{"compound": "CoAl (110) on top of MoB (112)", "method": "r2SCAN+rVV10", "ideal work of separation (W_sep) [J/m^2]": 3.90, "work of adhesion (limited to the metal's work of cohesion) [J/m^2]": 3.90, "angle of contact [°]": 63, "interfacial distance [Å]": 1.65}
{"compound": "cubic NaF (100) on top of orthorhombic SrZnO2 (100), fit 2", "method": "r2SCAN+rVV10", "separation work [J/m^2]": 0.586, "shortest nearest-neighbor distance across the interface [Å]": 1.98, "dipole-induced potential shift at the interface [eV]": -0.237}
{"compound": "Cr(110) on MgF2(101) (rutile structure)", "method": "r2SCAN+rVV10", "remark": "this method failed a lab check: a work of adhesion's change between two substrates", "ideal work of separation (W_sep) [J/m^2]": 0.79, "work of adhesion (limited to the metal's work of cohesion) [J/m^2]": 0.79, "angle of contact [°]": 138}
{"compound": "orthorhombic Rb2Se3 (010) on top of chalcopyrite MgGeP2 (001)", "method": "r2SCAN+rVV10", "separation work [J/m^2]": 0.79, "shortest nearest-neighbor distance across the interface [Å]": 2.29, "dipole-induced potential shift at the interface [eV]": -2.25}
{"compound": "monoclinic HfS3 (001) on top of hexagonal ZnO (11-20)", "method": "r2SCAN+rVV10", "separation work [J/m^2]": 0.37, "shortest nearest-neighbor distance across the interface [Å]": 2.80, "dipole-induced potential shift at the interface [eV]": -0.84}
{"compound": "P-3m1 Ta2C(01-11) on Pmn21 Te2SO7(110)", "method": "r2SCAN+rVV10", "remark": "this method failed a lab check: work of separation", "separation work [J/m^2]": 2.46}
{"compound": "tetragonal TiH2 (112) on top of tetragonal Si3Ge (112) [diamond structure (110)]", "method": "r2SCAN+rVV10", "remark": "this method failed a lab check: work of separation", "separation work [J/m^2]": 1.85}
{"compound": "P41212 SiO2(101) on R-3m Ba3As2O8(0001)", "method": "r2SCAN+rVV10", "separation work [J/m^2]": 1.19, "shortest nearest-neighbor distance across the interface [Å]": 1.60, "dipole-induced potential shift at the interface [eV]": 3.78}
{"compound": "P63/mmc Mg(0001) on P42/mnm Ti2N(210)", "method": "r2SCAN+rVV10", "separation work [J/m^2]": 2.46, "shortest nearest-neighbor distance across the interface [Å]": 2.20, "work function of Mg minus that of Ti2N [eV]": -0.238}
{"compound": "fcc Cu (100) on top of hexagonal Nb3Te4 (10-10)", "method": "r2SCAN+rVV10", "separation work [J/m^2]": 1.61, "shortest nearest-neighbor distance across the interface [Å]": 2.59, "work function of Cu minus that of Nb3Te4 [eV]": 0.929}
{"compound": "R-3m Cs2O(0001) on P-1 In4Sn3O12(001)", "method": "r2SCAN+rVV10", "separation work [J/m^2]": 0.57, "shortest nearest-neighbor distance across the interface [Å]": 2.98, "dipole-induced potential shift at the interface [eV]": -3.02}
{"compound": "tetragonal Ti5Si4 (001) on top of cubic FeNi3 (100)", "method": "r2SCAN+rVV10", "separation work [J/m^2]": 4.60, "shortest nearest-neighbor distance across the interface [Å]": 2.21, "work function of Ti5Si4 minus that of FeNi3 [eV]": -0.37}
{"compound": "hexagonal Ti (10-10) on top of monoclinic ZrO2 (110)", "method": "r2SCAN+rVV10", "remark": "this method failed a lab check: work of separation", "separation work [J/m^2]": 2.77}
{"compound": "R-3 MgPSe3(0001) on Cmcm BaPdS2(110)", "method": "r2SCAN+rVV10", "separation work [J/m^2]": 0.30, "shortest nearest-neighbor distance across the interface [Å]": 3.42, "dipole-induced potential shift at the interface [eV]": 0.38}
{"compound": "cubic LaTe (100) on top of orthorhombic SrSn (111)", "method": "r2SCAN+rVV10", "separation work [J/m^2]": 0.87, "shortest nearest-neighbor distance across the interface [Å]": 3.17, "work function of LaTe minus that of SrSn [eV]": -0.72}
{"compound": "P-4m2 CdZnTe2(100) [zincblende (110)] on F-43m BN(110)", "method": "r2SCAN+rVV10", "separation work [J/m^2]": 0.28, "shortest nearest-neighbor distance across the interface [Å]": 3.17, "dipole-induced potential shift at the interface [eV]": -0.20}
{"compound": "tetragonal SnO2 (100) on top of perovskite YScO3 (001)", "method": "r2SCAN+rVV10", "separation work [J/m^2]": 3.00, "shortest nearest-neighbor distance across the interface [Å]": 1.98, "dipole-induced potential shift at the interface [eV]": 2.56}
{"compound": "orthorhombic Si2N2O (110) on top of ferroelectric orthorhombic ZrO2 (110), fit 3", "method": "r2SCAN+rVV10", "separation work [J/m^2]": 2.49, "shortest nearest-neighbor distance across the interface [Å]": 1.62, "dipole-induced potential shift at the interface [eV]": 1.70}
{"compound": "Fm-3m SrCl2(111) on Pmna PdP2O6(210)", "method": "r2SCAN+rVV10", "separation work [J/m^2]": 1.16, "shortest nearest-neighbor distance across the interface [Å]": 2.26, "dipole-induced potential shift at the interface [eV]": -1.36}
{"compound": "P-6m2 WC(11-20) on Pm-3n Mo3Ga(110)", "method": "r2SCAN+rVV10", "separation work [J/m^2]": 5.36, "shortest nearest-neighbor distance across the interface [Å]": 1.94, "work function of WC minus that of Mo3Ga [eV]": 0.84}
{"compound": "P-3m1 Ba5Ta4O15(0001) on Pnma LaYO3(110)", "method": "r2SCAN+rVV10", "separation work [J/m^2]": 1.36, "shortest nearest-neighbor distance across the interface [Å]": 2.46, "dipole-induced potential shift at the interface [eV]": -0.297}
{"compound": "Pm-3m PbTiO3(100) on F-43m AlP(100)", "method": "r2SCAN+rVV10", "separation work [J/m^2]": 1.96, "shortest nearest-neighbor distance across the interface [Å]": 1.84, "dipole-induced potential shift at the interface [eV]": -1.30}
{"compound": "C2/m As2Te3(001) on P63/mmc MoTe2(0001)", "method": "r2SCAN+rVV10", "separation work [J/m^2]": 0.288, "shortest nearest-neighbor distance across the interface [Å]": 3.42, "dipole-induced potential shift at the interface [eV]": 0.133}
{"compound": "C2/c Cu6Sn5(001) on F-43m CdSe(110)", "method": "r2SCAN+rVV10", "remark": "this method failed a lab check: work of separation", "separation work [J/m^2]": 0.90}